- pyrite LiO2, (001) surface, film 12.0 angstroms in thickness: DFT-PBEsol work function 5.07 eV
- W6Ag in R-3, (10-10) surface, 10.3 Å film: mTASK work function 4.21 eV
- AlLa6Sb2 in P-62m, #189, (10-10) surface, film 14.7 angstroms in thickness: DFT-PBEsol work function 2.85 eV
- Mo2V in Cmcm, #63, (010) surface, film 13.0 angstroms in thickness: DFT-PBEsol work function 4.61 eV
- As6Ir7Mg4 in Im-3m, #229, (110) surface, terminated by 2 Ir, with 2 As beneath: DFT-r2SCAN work function 4.83 eV
- MoRhTi3 in Cmcm, #63, (001) surface, film 6.6 angstroms in thickness: DFT-r2SCAN work function 4.48 eV
- Cu2Te3 in C2/m, #12, (20-1) surface: r2SCAN+rVV10 work function 4.79 eV
- C4Sc3 in Immm, #71, (310) surface: DFT-r2SCAN work function 2.73 eV
- B2ErIr3 in P6/mmm, #191, (11-21) surface: DFT-r2SCAN work function 4.75 eV
- CRhV2 in R3m, #160, (11-20) surface, film 5.7 angstroms in thickness: BEEF-vdW work function 4.34 eV
- Si5V6 in Ibam, #72, (010) surface, VSi-terminated, with V beneath: DFT-r2SCAN work function 4.19 eV
- La3Pd4 in R-3, #148, (14-50) surface: DFT-r2SCAN work function 3.01 eV
- OTa6 in Fddd, #70, (010) surface: DFT-r2SCAN work function 3.59 eV
- Pt7Sn3 in C2/m, (100) surface, 22.8 Å film: DFT-r2SCAN work function 4.53 eV
- N4Ta2Y in Cmcm, #63, (100) surface, N4Ta2Y-terminated, with N4Ta2Y beneath: DFT-r2SCAN work function 3.14 eV
- H4MgPd4 in I4/m, #87, (310) surface: DFT-r2SCAN work function 4.47 eV
- I4MoOTl in C2, #5, sheet, number of layers: 2: DFT (LDA) (remark: not the ground state) work function 5.41 eV
- CuHoPb in P63mc, #186, (0001) surface, terminated by a half-occupied layer of Ho, with Cu beneath: DFT-r2SCAN work function 2.46 eV
- C54 TiGe2 in Fddd, (001) surface, ending in TiGe2 over TiGe2: DFT-r2SCAN work function 4.17 eV
- CoPt3 in Pm-3m, (111) surface, 8.8 Å film: optB88-vdW work function 5.42 eV
- B12BeC2 in R-3m, #166, (10-14) surface, Be-terminated, with 3 B beneath: DFT-r2SCAN work function 5.10 eV
- BaCuN in C2/c, #15, (110) surface, N-terminated, with Ba beneath: DFT-r2SCAN work function 2.12 eV
- Cu2In5Sr in C2/m, #12, (001) surface, film 8.1 angstroms in thickness: BEEF-vdW work function 4.23 eV
- Fe4SiY in Cmmm, #65, (110) surface, Fe-terminated, with FeSi beneath: DFT-r2SCAN work function 3.93 eV
- Mo3Ta in Immm, #71, (112) surface: DFT-r2SCAN work function 4.57 eV
- C3MoTi3 in Cmcm, #63, (001) surface, film 10.7 angstroms in thickness: DFT (LDA) work function 4.55 eV
- CoLa3 in Pnma, #62, (001) surface, film 16.2 angstroms in thickness: r2SCAN+rVV10 work function 2.64 eV
- AgGdSi in P-62m, #189, (10-10) surface, terminated by a half-occupied layer of AgGdSi, with Ag beneath: DFT-r2SCAN work function 3.60 eV
- Au2GaSn2 in Cmc21, (010) surface, 13.0 Å film: DFT-r2SCAN work function 4.24 eV
- Al3Ni2Tm in P6/mmm, #191, (11-20) surface, Tm3Ni2Al-terminated, with 2 Al beneath: DFT-r2SCAN work function 3.58 eV
- Au3Pd in I4/mmm, #139, (110) surface: RPBE work function 4.84 eV
- N2ScTi in C2/m, #12, (101) surface: DFT-r2SCAN work function 2.37 eV